Computed values

1. LaDyO₂Cl₂ (P2₁/m): r2SCAN+rVV10 volume of the unit cell 215.5 Å³, number of formula units Z 2
2. AgMn2FeO6 (C2/m): r2SCAN+U volume of the unit cell 257.6 Å³, number of formula units Z 2
3. IrSeF (P3m1): HSE06+D3 volume of the unit cell (Z = 1) 51.16 Å³
4. Cd₂HgSeTe₂ (P3m1): r²SCAN volume of the unit cell (6 atoms) 199.0 Å³, volume per atom 33.17 Å³